At the hybrid DFT (HSE06) level, Sc2InN3 in P-3m1 shows a cell volume of 70.50 Å³ and a number of atoms in the cell of 6.

According to MACE-MPA-0 (machine-learned potential), KSc2NbO6 in R3 has a unit cell volume (hexagonal axes) of 397.7 Å³ and a number of formula units Z of 3.

At the DFT (r2SCAN) level, Mg2Rh3B2 in Cmmm shows a unit-cell volume (14 atoms) of 172.5 Å³.

According to PET-OMat-S (machine-learned potential), rock-salt MnTe in Fm-3m (remark: not the ground state) has a unit cell volume (Z = 4) of 191.3 Å³.

According to DFT-PBEsol, MnFe3 in P2/m has a unit cell volume (4 atoms) of 42.93 Å³.

At the PET-MAD-S 1.6 (machine-learned potential) level, Hf6CuTe2 in P-62m shows a cell volume of 185.3 Å³ and a number of atoms in the cell of 9.

At the r2SCAN+rVV10 level, ScAlP in Cmcm shows a cell volume V (Z = 4) of 196.2 Å³ and a volume per atom of 16.35 Å³.

At the PET-OMat-S (machine-learned potential) level, TaCr2 in I41/amd shows a unit cell volume of 166.3 Å³ and a number of atoms in the cell of 12.